Simulation summary

## Ir2ZrSi (Cmcm)
r²SCAN results
unit cell volume: 248.8 Å³
number of atoms in the cell: 16

## Pd3S (Cmcm)
GGA-PBEsol results
unit cell volume (Z = 4): 242.5 Å³

## Ni2PtAl5 (I4/mmm)
rev-vdW-DF2 results
unit cell volume: 215.3 Å³
number of atoms in the cell: 16

## Ag2Se (Cmcm)
PET-OMAD-S (machine-learned potential) results
unit cell volume (Z = 4): 217.4 Å³

## SnGeC4 (P3m1)
DFT-LDA results
unit cell volume: 126.3 Å³
number of atoms in the cell: 12

## AlIn3N4 (R3m)
r2SCAN+D3(BJ) results
unit cell volume (hexagonal axes): 339.3 Å³
number of atoms in the cell: 24

## OsYNaH6 (F-43m)
r²SCAN results
unit cell volume: 347.3 Å³
number of atoms in the cell: 36

## CsYZnSe3 (Cmcm)
r²SCAN results
unit cell volume (24 atoms): 733.0 Å³

## dibarium nitride (R-3m)
GGA-PBEsol results
unit cell volume (hexagonal axes, Z = 3): 302.2 Å³
volume per atom: 33.58 Å³

## Sn3Ti2S7Se3 (P3m1)
PET-OMAD-S+D3(BJ) (machine-learned potential) results
unit cell volume: 304.2 Å³
number of formula units Z: 1

## MoWS3Se (Cm)
GFN1-xTB (tight binding) results
remark: doubtful: it relaxed to a cell whose proportions differ from the given one's by over 8%
unit cell volume: 421.1 Å³
number of atoms in the cell: 24

## RuNi3Si2 (P-3m1)
PET-OMat-S (machine-learned potential) results
unit cell volume (6 atoms): 68.85 Å³

## MgLiCsO2 (C2/m)
GGA-PBEsol results
unit cell volume (Z = 4): 299.8 Å³

## NaPb2FeO6 (Pm)
r2SCAN+U results
unit cell volume (Z = 2): 269.8 Å³
volume per atom: 13.49 Å³

## NiPt2IrGe2 (P-4m2)
SevenNet-l3i5 (machine-learned potential) results
unit cell volume (Z = 1): 89.49 Å³
volume per atom: 14.91 Å³

## AuCu2La (Cmcm)
r²SCAN results
unit cell volume (Z = 4): 308.5 Å³
volume per atom: 19.28 Å³